formula & space group & method & remark & formation energy from the elements [eV/atom] & measured \\
\hline
Ti$_2$VCu & P4$_2$/mmc, #131 & optB88-vdW & - & -0.03 & - \\
Sr$_2$Sc$_2$(B$_2$O$_5$)(BO$_3$)$_2$ & P-1, #2 & DFT (r2SCAN) & - & -3.17 & - \\
Cu$_2$MnZrS$_4$ & Fmm2, #42 & mBEEF & doubtful: it includes the strain energy of another functional's geometry & -0.93 & - \\
Sr$_3$Mg$_4$Sn$_4$ & Immm, #71 & DFT (r2SCAN) & - & -0.60 & - \\
BaH$_2$SiP$_4$O$_{14}$ & P-1, #2 & DFT (r2SCAN) & - & -2.42 & - \\
MgCu$_2$SiTe$_3$Se & Cm, #8 & DFT-PBEsol & - & -0.29 & - \\
monoclinic Cu$_6$Sn$_5$ & - & rVV10 & - & 0.01 & formation enthalpy -77.4 kJ/mol (η', 298 K) \\
BaPdInGe$_2$ & I4mm, #107 & DFT (r2SCAN) & - & -0.57 & - \\
Ca$_4$AgPd$_3$Zn$_2$ & C2, #5 & DFT (r2SCAN) & - & -0.60 & - \\
Ba$_6$YCu$_3$O$_{11}$ & Cm, #8 & DFT (r2SCAN) & - & -2.32 & - \\
Ca2AlNbO6 & P21/c & HSE06+D3 & - & -3.20 & - \\
NaSr2AsO & P4/mmm & SevenNet-l3i5+D3(BJ) (machine-learned potential) & - & -1.67 & - \\